Crystal, Space group, Functional, Density of states at the Fermi level [per eV per atom]
Ni2IrTe4, "C2/m, No. 12", DFT (r2SCAN), 0.52
CoPd12Pt3, "P4/mmm, No. 123", DFT (r2SCAN), 1.19
NbSn3, "Imm2, No. 44", DFT (r2SCAN), 0.40
Ba2Cu4BiSb3, "P-4m2, No. 115", DFT (r2SCAN), 0.32
Ti4ZnSbN2, "P-6m2, No. 187", DFT (r2SCAN), 0.67
CaAgIn3, P21/m, DFT (r2SCAN), 0.32
La2Pd6Zn, "P-3m1, No. 164", DFT (r2SCAN), 0.26
Ni7Si2P5, "Pbcn, No. 60", DFT (r2SCAN), 0.32
YZrSb, I4/mmm, r2SCAN+rVV10, 0.93
Sr2La2MgRuO8, P4/mmm, DFT (r2SCAN), 0.11
UNi2P2, "I4/mmm, No. 139", DFT (r2SCAN), 0.48
Sm2Co15Ga2, "R-3m, No. 166", DFT (r2SCAN), 0.65